a-SiO2/largely crystalline HfO2 stack with a dipole layer of 75% V/25% Sr oxide by DFT-r2SCAN (remark: a learned potential made the glass) => threshold shift -0.378 V, added thickness 3.383 Å, energy per cation from its crystalline oxide -0.703 eV
a-SiO2/largely crystalline HfO2 stack with a dipole layer of 75% Ba/25% Eu oxide by DFT-r2SCAN (remark: a learned potential made the glass) => threshold shift -1.198 V, added thickness 3.008 Å, energy per cation from its crystalline oxide -1.212 eV